DFT results

PtV4 [C2/m, #12]
functional: DFT (r2SCAN)
formation energy: -0.3 eV per atom

SiO2 [P21]
functional: DFT-PBEsol
lowest optical phonon at the zone centre (negative if imaginary): 37.44 cm⁻¹
mean electronic relative permittivity: 2.226
long-wavelength refractive index (mean over directions): 1.492
observed: SiO2 (phase not stated): refractive index 1.55 (average index); SiO2 (α-quartz, P3121): electronic permittivity 2.4

Cu2Ba2S3 [C2/m, #12]
functional: r2SCAN+rVV10
nearest neighbours (Cu–S): 2.27 Å
nearest neighbours (Ba–S): 3.06 Å

YLiS2 [R-3m, #166]
functional: DFT (r2SCAN)
mean phonon frequency (Li): 189 cm-1
mean phonon frequency (Y): 151 cm-1
mean phonon frequency (S): 225 cm-1

Ba2PdAs2O8 [C2/m, #12], temperature: 600 K
functional: DFT (r2SCAN)
lattice thermal conductivity within one 100 nm grain (a): 1.1 W/(m K)
lattice thermal conductivity within one 100 nm grain (b): 1.6 W/(m K)
lattice thermal conductivity within one 100 nm grain (c): 1.1 W/(m K)

Ni2LaGe2 [P4/nmm, #129]
functional: DFT (r2SCAN)
states at the Fermi level: 0.65 per eV per atom

Sn2MnBaF8 [P-1, #2]
functional: r2SCAN+U+rVV10
mean Bader charge (Ba): 1.74 e
mean Bader charge (Mn): 1.64 e
mean Bader charge (Sn): 1.60 e
mean Bader charge (F): -0.82 e

IrLiRbCl6 [P-31c, #163]
functional: PET-OMat-S (machine-learned potential)
transverse speed of sound in a polycrystal: 1.411 km/s
elastic Debye temperature: 152.0 K

Au2PtMg3La3 [P-62m, #189]
functional: DFT (r2SCAN)
field gradient Vzz (La): -2.01 ×10²¹ V/m²
field gradient's asymmetry (La): 0.91
quadrupole coupling size (La): 10.0 MHz
highest NQR line (La): 1.96 MHz
field gradient Vzz (Mg): 0.81 ×10²¹ V/m²
field gradient's asymmetry (Mg): 0.35

VNaO3 [Amm2, #38]
functional: r2SCAN+U
electronic permittivity: 4.88
lowest optical vibration: 129 cm⁻¹
highest vibration at Γ, with the longitudinal shift: 957 cm⁻¹
largest principal refractive index: 2.47
largest principal Born charge of V: 8.11 e

GaSb(110) (F-43m) covered by MgPd(110) (Pm-3m)
functional: r2SCAN+rVV10
shortest distance across: 2.66 Å
interface dipole: -0.176 eV

B4P2AsSb [R3m, #160]
functional: DFT (r2SCAN)
formation energy: -0.1 eV per atom